formula; symmetry; theory; net magnetic moment [μB/formula unit]
NO3TiV; C2/m, monoclinic; r2SCAN; 0.00